BaCu$_{5}$In (#119) by DFT-r2SCAN → Fermi-level DOS projected onto Ba 5d orbitals (per eV per Ba atom) 0.63, Fermi-level DOS projected onto Cu 3d orbitals (per eV per Cu atom) 0.076, Fermi-level DOS projected onto In 5s orbitals (per eV per In atom) 0.063, Fermi-level DOS projected onto In 5p orbitals (per eV per In atom) 0.35
Al$_{7}$Ca$_{3}$Ni$_{2}$ (#166) by DFT-r2SCAN → Fermi-level DOS projected onto Ca 3d orbitals (per eV per Ca atom) 0.45, Fermi-level DOS projected onto Ni 3d orbitals (per eV per Ni atom) 0.50, Fermi-level DOS projected onto Al 3p orbitals (per eV per Al atom) 0.38
K$_{8}$O$_{6}$Pa (#148) by r2SCAN+rVV10 → Fermi-level DOS projected onto Pa 6d orbitals (per eV per Pa atom) 0.004, Fermi-level DOS projected onto Pa 5f orbitals (per eV per Pa atom) 0.015, Fermi-level DOS projected onto O 2p orbitals (per eV per O atom) 0.017
ScHf2Co3 (P4/mmm) by DFT-r2SCAN → Fermi-level DOS projected onto Sc 3d orbitals (per eV per Sc atom) 0.30, Fermi-level DOS projected onto Hf 5d orbitals (per eV per Hf atom) 0.38, Fermi-level DOS projected onto Co 3d orbitals (per eV per Co atom) 0.15
antifluorite Be2B (Fm-3m) by DFT-r2SCAN → Fermi-level DOS projected onto B 2p orbitals (per eV per B atom) 0.42
PbSe$_{4}$Sn$_{3}$ (#65) by r2SCAN+rVV10 → Fermi-level DOS projected onto Pb 6s orbitals (per eV per Pb atom) 0.002, Fermi-level DOS projected onto Pb 6p orbitals (per eV per Pb atom) 0.007, Fermi-level DOS projected onto Sn 5s orbitals (per eV per Sn atom) 0.004, Fermi-level DOS projected onto Sn 5p orbitals (per eV per Sn atom) 0.014, Fermi-level DOS projected onto Se 4p orbitals (per eV per Se atom) 0.006
Ru$_{2}$SiY$_{2}$ (#15) by DFT-r2SCAN → Fermi-level DOS projected onto Y 4d orbitals (per eV per Y atom) 0.34, Fermi-level DOS projected onto Ru 4d orbitals (per eV per Ru atom) 0.45, Fermi-level DOS projected onto Si 3p orbitals (per eV per Si atom) 0.27
LaGd2Mg3Pd2Au (Amm2) by DFT-r2SCAN → Fermi-level DOS projected onto La 5d orbitals (per eV per La atom) 1.15, Fermi-level DOS projected onto La 4f orbitals (per eV per La atom) 0.14, Fermi-level DOS projected onto Gd 5d orbitals (per eV per Gd atom) 1.14, Fermi-level DOS projected onto Gd 4f orbitals (per eV per Gd atom) 0.057, Fermi-level DOS projected onto Pd 4d orbitals (per eV per Pd atom) 0.11, Fermi-level DOS projected onto Au 5d orbitals (per eV per Au atom) 0.059
CrMoTa$_{4}$ (#123) by DFT-r2SCAN → Fermi-level DOS projected onto Ta 5d orbitals (per eV per Ta atom) 0.60, Fermi-level DOS projected onto Mo 4d orbitals (per eV per Mo atom) 0.75, Fermi-level DOS projected onto Cr 3d orbitals (per eV per Cr atom) 0.99
ordered YMg$_{1.5}$Zn$_{1.5}$ (#160) by DFT-r2SCAN → Fermi-level DOS projected onto Y 4d orbitals (per eV per Y atom) 0.72, Fermi-level DOS projected onto Zn 3d orbitals (per eV per Zn atom) 0.008
SnTaTi (#139) by DFT-r2SCAN → Fermi-level DOS projected onto Ti 3d orbitals (per eV per Ti atom) 0.88, Fermi-level DOS projected onto Ta 5d orbitals (per eV per Ta atom) 0.44, Fermi-level DOS projected onto Sn 5s orbitals (per eV per Sn atom) 0.005, Fermi-level DOS projected onto Sn 5p orbitals (per eV per Sn atom) 0.14
Sr2IrPt3Si4 (P-4m2) by DFT-r2SCAN → Fermi-level DOS projected onto Sr 4d orbitals (per eV per Sr atom) 0.36, Fermi-level DOS projected onto Ir 5d orbitals (per eV per Ir atom) 0.46, Fermi-level DOS projected onto Pt 5d orbitals (per eV per Pt atom) 0.22, Fermi-level DOS projected onto Si 3p orbitals (per eV per Si atom) 0.32